Computed values

Compound; Space group; Theory; Result
ordered Ti3Ga0.25Al0.75; Pmmm, #47; r²SCAN; "occupation n_3d per Ti atom 2.9; band center ε_3d − EF of occupied Ti states -1.25 eV; occupation n_4s per Ga atom 1.2; band center ε_4s − EF of occupied Ga states -6.97 eV; occupation n_4p per Ga atom 2.9; band center ε_4p − EF of occupied Ga states -2.44 eV"
Co3Fe2Ti; Cmmm, #65; r²SCAN; "occupation n_3d per Ti atom 3.0; band center ε_3d − EF of occupied Ti states -2.52 eV; occupation n_3d per Fe atom 6.6; band center ε_3d − EF of occupied Fe states -3.62 eV; occupation n_3d per Co atom 7.8; band center ε_3d − EF of occupied Co states -2.84 eV"
SnS; P-1, #2; r2SCAN+rVV10; "occupation n_5s per Sn atom 1.8; occupied Sn 5s band centre relative to the VBM -5.67 eV; occupation n_5p per Sn atom 1.8; occupation n_3p per S atom 4.6; occupied S 3p band centre relative to the VBM -3.13 eV"
Rh6IrGa; P4/mmm; r²SCAN; "occupation n_4d per Rh atom 8.2; band center ε_4d − EF of occupied Rh states -3.02 eV; occupation n_5d per Ir atom 7.7; band center ε_5d − EF of occupied Ir states -3.85 eV; occupation n_4s per Ga atom 1.2; band center ε_4s − EF of occupied Ga states -7.38 eV"
C6H6O5S; P21/c; r2SCAN+rVV10; "occupation n_3p per S atom 2.7; occupied S 3p band centre relative to the VBM -4.98 eV"
GeNTe; Cm, #8; r2SCAN+rVV10; "occupation n_5s per Te atom 1.8; occupied Te 5s band centre relative to the VBM -11.09 eV; occupation n_5p per Te atom 4.0; occupied Te 5p band centre relative to the VBM -2.75 eV"
CrIn2Te4; P-3m1, #164; r2SCAN+rVV10; "occupation n_5s per In atom 1.2; band center ε_5s − EF of occupied In states -6.97 eV; occupation n_5p per In atom 1.7; occupation n_3d per Cr atom 4.8; band center ε_3d − EF of occupied Cr states -2.24 eV; occupation n_5s per Te atom 1.7"
elpasolite LuKCs2F6; -; r²SCAN; "occupation n_5p per Cs atom 5.9; occupied Cs 5p band centre relative to the VBM -5.74 eV; occupation n_3p per K atom 6.0; occupied K 3p band centre relative to the VBM -9.98 eV; occupation n_5d per Lu atom 1.1; occupied Lu 5d band centre relative to the VBM -2.46 eV"
SrFe2P4O14; P-1, #2; r2SCAN+U; "occupation n_3d per Fe atom 5.6; occupied Fe 3d band centre relative to the VBM -5.66 eV; occupation n_3p per P atom 1.1; occupied P 3p band centre relative to the VBM -5.33 eV; occupation n_2p per O atom 5.1; occupied O 2p band centre relative to the VBM -2.92 eV"
C6H12O4S; P2_1, #4; r2SCAN+rVV10; "occupation n_2p per C atom 2.7; occupied C 2p band centre relative to the VBM -5.90 eV; occupation n_1s per H atom 0.6; occupied H 1s band centre relative to the VBM -6.10 eV; occupation n_2p per O atom 4.7; occupied O 2p band centre relative to the VBM -4.68 eV"
InPtTi; P-62m, #189; r²SCAN; "occupation n_3d per Ti atom 2.8; band center ε_3d − EF of occupied Ti states -1.92 eV; occupation n_5d per Pt atom 8.9; band center ε_5d − EF of occupied Pt states -3.85 eV; occupation n_5s per In atom 1.1; band center ε_5s − EF of occupied In states -6.65 eV"
CaSO4; I41/a; r²SCAN; "occupation n_3p per S atom 1.2; occupied S 3p band centre relative to the VBM -6.25 eV; occupation n_2p per O atom 5.0; occupied O 2p band centre relative to the VBM -2.87 eV"
Ti6Ir5Zn; C2/m; r²SCAN; "occupation n_3d per Ti atom 2.9; band center ε_3d − EF of occupied Ti states -2.62 eV; occupation n_5d per Ir atom 8.0; band center ε_5d − EF of occupied Ir states -3.67 eV; occupation n_3d per Zn atom 9.9; band center ε_3d − EF of occupied Zn states -7.57 eV"
Sc4AlC2Sb; P-6m2; r²SCAN; "occupation n_3d per Sc atom 1.7; occupation n_3p per Al atom 2.3; band center ε_3p − EF of occupied Al states -1.66 eV; occupation n_2p per C atom 3.5; band center ε_2p − EF of occupied C states -2.14 eV; occupation n_5s per Sb atom 1.7"
MnCa3N4; Pmn2_1, #31; r²SCAN; "occupation n_3d per Mn atom 5.0; band center ε_3d − EF of occupied Mn states -4.47 eV; occupation n_2p per N atom 4.4; band center ε_2p − EF of occupied N states -3.03 eV"
MgCrSi2O6; P21/c; r2SCAN+U; "occupation n_3d per Cr atom 4.4; occupied Cr 3d band centre relative to the VBM -2.04 eV; occupation n_3p per Si atom 0.9; occupied Si 3p band centre relative to the VBM -7.79 eV; occupation n_2p per O atom 5.2; occupied O 2p band centre relative to the VBM -6.06 eV"
Co2YSi4; Pnma, #62; r²SCAN; "occupation n_4d per Y atom 2.6; band center ε_4d − EF of occupied Y states -3.58 eV; occupation n_3d per Co atom 8.1; band center ε_3d − EF of occupied Co states -2.16 eV; occupation n_3p per Si atom 2.7; band center ε_3p − EF of occupied Si states -4.20 eV"
NaTlSe; Pnma; r2SCAN+rVV10; "occupation n_6s per Tl atom 1.7; occupied Tl 6s band centre relative to the VBM -5.13 eV; occupation n_6p per Tl atom 1.3; occupation n_4p per Se atom 4.9; occupied Se 4p band centre relative to the VBM -1.81 eV"
ordered SrNi2Sb1.5As0.5; P-4m2, #115; r²SCAN; "occupation n_3d per Ni atom 9.0; band center ε_3d − EF of occupied Ni states -1.77 eV; occupation n_5s per Sb atom 1.7; band center ε_5s − EF of occupied Sb states -9.90 eV; occupation n_5p per Sb atom 3.9; band center ε_5p − EF of occupied Sb states -3.42 eV"
Sc6SiS5; C2/m, #12; r²SCAN; "occupation n_3d per Sc atom 1.9; band center ε_3d − EF of occupied Sc states -3.47 eV; occupation n_3p per Si atom 3.4; band center ε_3p − EF of occupied Si states -2.44 eV; occupation n_3p per S atom 4.8; band center ε_3p − EF of occupied S states -5.41 eV"
NpPtCsS3; Cmcm, #63; r2SCAN+rVV10; "occupation n_5p per Cs atom 6.0; band center ε_5p − EF of occupied Cs states -8.62 eV; occupation n_5d per Pt atom 8.7; band center ε_5d − EF of occupied Pt states -3.24 eV; occupation n_6d per Np atom 2.5; occupation n_5f per Np atom 4.0"
PdRhBaSi2; I-4m2, #119; r²SCAN; "occupation n_5p per Ba atom 6.0; band center ε_5p − EF of occupied Ba states -13.89 eV; occupation n_4d per Rh atom 8.4; band center ε_4d − EF of occupied Rh states -3.31 eV; occupation n_4d per Pd atom 9.2; band center ε_4d − EF of occupied Pd states -4.46 eV"
SnNb2C MAX phase; -; r²SCAN; "occupation n_4d per Nb atom 4.2; band center ε_4d − EF of occupied Nb states -3.27 eV; occupation n_5s per Sn atom 1.4; band center ε_5s − EF of occupied Sn states -8.00 eV; occupation n_5p per Sn atom 2.7; band center ε_5p − EF of occupied Sn states -3.63 eV"
CaTi2O5; Pmmn; r²SCAN; "occupation n_3d per Ti atom 2.0; occupied Ti 3d band centre relative to the VBM -2.47 eV; occupation n_2p per O atom 5.0; occupied O 2p band centre relative to the VBM -1.76 eV"